First-principles data

compound & space group & system & method & result \\
\hline
orthorhombic Bi (bismuth) & Cmcm & - & r²SCAN+rVV10 & states at the Fermi level per eV per atom of its element (Bi 6s) 0.032; states at the Fermi level per eV per atom of its element (Bi 6p) 0.33 \\
tetragonal Pb$_2$TiGeO$_6$ & P4mm & - & DFT-HSE06 & calculated band gap 3.10 eV \\
Th2TiN3 & Immm & (110) surface & DFT-r2SCAN & surface energy 1.55 J/m2 \\
cubic NpP$_2$O$_7$ & Pa-3 & - & DFT-r2SCAN & electron density of states mass 6.6 m_e; effective density of conduction states at 300 K 4.3e+20 per cm³; distance to the next conduction band of its spin 0.00 eV; distance to the conduction bottom of the other spin 0.41 eV; hole mass 6.5 m_e; hole density of states mass 5.8 m_e \\